DFT results

Calculations on ZnAl$_2$GeN$_4$ in I$\bar{4}$2m, No. 121 with PBEsol yield a lowest ω$_{opt}$(Γ) (< 0 if imaginary) of 187.7 1/cm, an ε$_∞$ (isotropic average) of 5.301, a long-wavelength index of refraction (isotropic average) of 2.302 and a birefringence (n$_e$ − n$_o$) of -0.005.

Calculations on a neutral Al monovacancy (V$_\text{Al}$) in gamma TiAl (at the Al-rich extreme) with r2SCAN yield a formation energy without structural relaxation of 2.92 eV and a total magnetic moment change ΔM of 0.0 μ_B.

Calculations on C$_{12}$H$_{20}$CoN$_2$O$_{12}$ in P$\bar{1}$, No. 2 with r2SCAN+U+rVV10 yield a distance between the nearest hydrogen and oxygen atoms of 0.98 Å, a distance between the nearest hydrogen and carbon atoms of 1.08 Å, a distance between the nearest carbon and oxygen atoms of 1.26 Å, a distance between the nearest nitrogen and oxygen atoms of 1.30 Å, a shortest C–C distance of 1.37 Å and a distance between the nearest cobalt and oxygen atoms of 2.05 Å.

With r2SCAN, we obtain for Ti$_5$Mn$_4$Ir in P4/mmm, No. 123 a density ρ of 7.86 g/cm^3.

Calculations on C$_{12}$H$_{22}$O$_4$ in P$\bar{1}$, No. 2 with r2SCAN+rVV10 yield an energy above the ground-state hull of 148 meV per atom, an E$_{coh}$ per atom of 4.39 eV atom⁻¹ and a density ρ of 1.32 g/cm^3.

Calculations on WPd$_2$ in I4/mmm, No. 139 with RPA@r2SCAN yield a ΔE$_f$ of 0.1 eV atom⁻¹.

With r2SCAN, we obtain for Rh$_2$FeSi in I4/mmm, No. 139 a C$_{11}$ of 292 GPa, a C$_{12}$ of 239 GPa, a C$_{13}$ of 188 GPa, a C$_{33}$ of 337 GPa, a C$_{44}$ of 97.5 GPa and a C$_{66}$ of 156 GPa.

Calculations on ordered Cs$_{0.5}$Li$_{0.5}$LaSe$_2$ in Cmcm, No. 63 with r2SCAN+rVV10 yield an effective mass of holes in the c direction of 0.78 m_0, a hole mass along the a-axis of 2.2 m_0 and an effective hole mass parallel to b of 3.6 m_0.